Calculations on Y₅Nb₂O₁₂ (No. 12) with DFT (r2SCAN) yield a second-order elastic constant C46 of 8.1 GPa. With r2SCAN+rVV10, we obtain for Y₄BiSb₃ (No. 221) a second-order elastic constant C11 of 157 GPa, a second-order elastic constant C12 of 18.4 GPa and a second-order elastic constant C44 of 27.5 GPa. With r2SCAN+U, we obtain for perovskite Mn₂FeSbO₆ a second-order elastic constant C44 of 85.4 GPa, a second-order elastic constant C55 of 82.9 GPa, a second-order elastic constant C66 of 82.3 GPa, a second-order elastic constant C15 of 1.7 GPa, a second-order elastic constant C25 of -0.6 GPa and a second-order elastic constant C35 of -1.0 GPa. Calculations on CaAg₂Au₄ (No. 139) with DFT (r2SCAN) yield a second-order elastic constant C11 of 136 GPa, a second-order elastic constant C12 of 88.4 GPa, a second-order elastic constant C13 of 75.0 GPa, a second-order elastic constant C33 of 170 GPa, a second-order elastic constant C44 of 15.8 GPa and a second-order elastic constant C66 of 36.1 GPa. Calculations on Ho(TeO3)Cl (Pnma) with DFT (r2SCAN) yield a second-order elastic constant C44 of 22.0 GPa, a second-order elastic constant C55 of 35.5 GPa and a second-order elastic constant C66 of 5.1 GPa. Calculations on AgZn₂BO₄ (No. 121) with DFT (r2SCAN) yield a second-order elastic constant C11 of 247 GPa, a second-order elastic constant C12 of 159 GPa, a second-order elastic constant C13 of 141 GPa, a second-order elastic constant C33 of 165 GPa, a second-order elastic constant C44 of 59.4 GPa and a second-order elastic constant C66 of 67.5 GPa. With r2SCAN+rVV10, we obtain for ordered Ba₁.₅Ca₀.₅LaTe₃ (No. 12) a second-order elastic constant C46 of 16.1 GPa. With DFT (r2SCAN), we obtain for PdPtAu₂ (No. 160) a second-order elastic constant C11 of 279 GPa, a second-order elastic constant C12 of 156 GPa, a second-order elastic constant C13 of 144 GPa, a second-order elastic constant C33 of 263 GPa, a second-order elastic constant C44 of 27.0 GPa and a second-order elastic constant C14 of -6.2 GPa.